First-principles data

FeGaAl (I4mm) was studied in r²SCAN, where its maximum on-site magnetic moment equals 1.36 μB, its saturation magnetisation μ_0M_s equals 0.00 T, its absolute value of the spin polarization at E$_F$ equals 0.00 % and its FM stabilisation energy against the most favourable competing order equals -140 meV per magnetic atom.
Within r2SCAN + spin-orbit coupling, Mn$_6$NiPt (P4/mmm) is found to have a Ni orbital magnetic moment (spin quantization axis along c) of 0.016 μB, a Pt orbital magnetic moment (spin quantization axis along c) of 0.022 μB and a m$_L$(Ni) with spins along the a direction of 0.020 μB.
Within r2SCAN+rVV10, R-3c IrF3(10-11) on Fm-3m BaTe(100) is found to have a shortest distance across the interface of 2.41 Å and an interface dipole Δ of 3.39 eV.
Within r2SCAN+rVV10 with HSE06 band edges, Ta on Mo's site in 3R-MoSe2 (R3m) (in the growth that favours it most) is found to have a formation energy in the 0 charge state with the Fermi level at the valence band maximum of 0.20 eV and a formation energy in the -1 charge state with the Fermi level at the valence band maximum of 0.28 eV.
Within r²SCAN, KCdRhF6 (Imma) is found to have a V$_{zz}$ at the K nucleus of -0.61 ×10²¹ V/m², an asymmetry parameter of the electric field gradient at K of 0.84, a K quadrupolar coupling magnitude of 0.884 MHz, a highest K NQR frequency of 0.492 MHz, a V$_{zz}$ at the Cd nucleus of 8.67 ×10²¹ V/m² and an asymmetry parameter of the electric field gradient at Cd of 0.78.
Within r2SCAN+rVV10, Co$_2$Ta$_4$Se$_{13}$ (C2/m) is found to have a magnetic moment of 0.00 μ_B/atom.
Within r²SCAN, K$_3$Ba$_2$PuO$_6$ (C2/m) is found to have a closest Pu–O contact distance of 2.17 Å, a closest Ba–O contact distance of 2.68 Å and a closest K–O contact distance of 2.71 Å.
SrPb (Cmcm) was studied in r²SCAN, where its closest Pb–Pb contact distance equals 3.12 Å and its closest Sr–Pb contact distance equals 3.47 Å.
Within PET-OMat-S (machine-learned potential), MgCuSb$_2$ (P4/nmm) is found to have a frequency of the lowest Γ-point optical mode (negative values denote imaginary frequencies) of -48.31 cm-1.
wurtzite-derived Zn$_2$PN$_3$ was studied in r2SCAN+rVV10, where its cohesive energy E$_{coh}$ equals 4.15 eV atom⁻¹.
Within r²SCAN, NdNiGa4 (Cmcm) is found to have a Fermi-level density of states of 0.32 per eV per atom.
Within r²SCAN, Y$_3$In$_2$Ga$_3$O$_{12}$ garnet is found to have an O quadrupolar coupling magnitude of 3.47 MHz and a highest O NQR frequency of 0.990 MHz.
LaSc$_2$Ge$_3$ (P$\bar{1}$) was studied in r²SCAN, where its formation enthalpy equals -0.85 eV atom⁻¹.
The Mössbauer signal from 121Sb nuclei in Sr$_2$Fe$_3$Sb(PO$_4$)$_6$ (R3) was studied in r²SCAN, where its δ$_{IS}$ (Sb, rel. to InSb) equals 8.99 mm/s, its Sb quadrupole interaction eQV_zz equals 0.63 mm/s, its V$_{zz}$ at the Sb nucleus equals -1.45 ×10²¹ V/m² and its asymmetry parameter of the electric field gradient at Sb equals 0.00.
CaIn$_2$GaSn (Cmcm) was studied in r²SCAN, where its calculated SOC-corrected band gap equals 0.00 eV.
Within r2SCAN+rVV10, K$_3$PaGe$_2$Se$_6$ (C2/m) is found to have a calculated minimum direct band gap of 1.37 eV and a calculated SOC-corrected band gap of 1.18 eV.